Computed values

We ran DFT-r2SCAN on TaNb₂MoC₄ (Cm) and found that its cell volume V is 176.3 Å³ and its number of formula units Z is 2. When IrAg (Cmmm) is calculated with SevenNet-l3i5 (machine-learned potential), the conventional cell volume is 65.38 Å³ and the number of atoms in the cell is 4. When Na7Ni12Te6O36 (P2) is calculated with r2SCAN+U, the unit cell volume (Z = 1) is 779.0 Å³. We ran SOGGA on MnSnNi₁₀ (C2/m) and found that its unit cell volume is 266.9 Å³, its number of formula units Z is 2 and its volume per atom is 11.12 Å³. We ran DFT-PBE on Pb₃Se₂Te (Immm) and found that its unit cell volume (Z = 2) is 380.1 Å³ and its volume per atom is 31.68 Å³. We ran DFT-PBE on BaSiO3 (R-3m) and found that its unit cell volume (hexagonal axes) is 546.3 Å³, its number of formula units Z is 9 and its volume per atom is 12.14 Å³. We ran DFT (LDA) on vanadium monoselenide (VSe) (Pnma) and found that its volume of the unit cell is 119.0 Å³, its number of atoms in the cell is 8 and its volume per atom is 14.87 Å³. When NbNi₈ (I4/mmm) is calculated with DFT-PBEsol, the conventional cell volume is 198.2 Å³ and the number of atoms in the cell is 18. When Zr₁₅VO₃₂ (P1) is calculated with r2SCAN0, the unit-cell volume (48 atoms) is 526.6 Å³. We ran r2SCAN+rVV10 on silicon monotelluride (SiTe) (Cm) and found that its volume of the unit cell (Z = 4) is 246.5 Å³. When β1-PdZn is calculated with DFT-r2SCAN, the volume of the unit cell (Z = 1) is 27.84 Å³ and the volume per atom is 13.92 Å³. When SnGeC₁₂ (R3m) is calculated with AM05, the cell volume V (hexagonal axes) is 329.1 Å³ and the number of formula units Z is 3. We ran DFT (LDA) on CdHg₂Te₃ (P3m1) and found that its unit-cell volume (6 atoms) is 194.7 Å³. When TaMo3S8 (Pmm2) is calculated with r2SCAN+D3(BJ), the cell volume is 218.3 Å³ and the number of formula units Z is 1. When Na₂BrI (R3̄m) is calculated with DFT-PBEsol, the volume of the unit cell (hexagonal axes) is 350.7 Å³ and the number of formula units Z is 3. We ran PET-MAD-S 1.6 (machine-learned potential) on SnSiO₄ (Cmmm) and found that its volume of the conventional unit cell is 118.5 Å³, its number of formula units Z is 2 and its volume per atom is 9.875 Å³. We ran DFT (LDA) on NaCaP (P6̄2m) and found that its unit-cell volume is 192.1 Å³ and its number of formula units Z is 3. We ran DFT-PBEsol on YbMg₂Sb₂ (P3̄m1) and found that its cell volume V is 137.2 Å³ and its number of atoms in the cell is 5. We ran DFT-r2SCAN on pyrite iron(II) disulfide (Pa3̄) and found that its cell volume (12 atoms) is 157.8 Å³ and its volume per atom is 13.15 Å³. When SrPb2Hf3O9 (Cmmm) is calculated with BEEF-vdW, the volume of the unit cell (30 atoms) is 431.3 Å³. When Mg₂GaVN₄ (Pmn2₁) is calculated with DFT-r2SCAN, the volume of the unit cell (Z = 2) is 189.3 Å³. We ran DFT-PBE on Na₄IrO₄ (I4/m) and found that its unit cell volume is 251.1 Å³ and its number of atoms in the cell is 18. We ran r2SCAN+D3(BJ) on HfZrMo₂S₈ (Pm) and found that its unit cell volume is 237.3 Å³ and its number of formula units Z is 1. When Sn₃S₂Se (P3̄m1) is calculated with DFT-PBEsol, the unit cell volume is 147.2 Å³ and the number of atoms in the cell is 6. When AgZnCdAlS₄ (I4̄) is calculated with r2SCAN-L, the unit cell volume (16 atoms) is 349.3 Å³. When Ti3MoRh2 (P4/mmm) is calculated with SevenNet-0 (machine-learned potential), the cell volume V is 92.24 Å³ and the number of atoms in the cell is 6. We ran r2SCAN+U on CoPtGa₂O₆ (Pcca) and found that its unit cell volume is 834.4 Å³ and its number of atoms in the cell is 80. When K₆RhCrF₁₂ (R3̄m) is calculated with DFT-PBE, the unit cell volume (hexagonal axes, 60 atoms) is 1064 Å³ and the volume per atom is 17.74 Å³. We ran DFT-r2SCAN on ScGa2 (Cmmm) and found that its unit cell volume is 211.9 Å³ and its number of formula units Z is 4. When Sr₃HfTa₂O₉ (Cmmm) is calculated with DFT-PBEsol, the cell volume V (Z = 2) is 397.4 Å³. We ran HSEsol on Sc₂ZnAl (Fm3̄m) and found that its cell volume V (16 atoms) is 297.3 Å³ and its volume per atom is 18.58 Å³. When TiSn3S4Se4 (C2/m) is calculated with DFT-PBEsol, the cell volume V (Z = 2) is 569.2 Å³.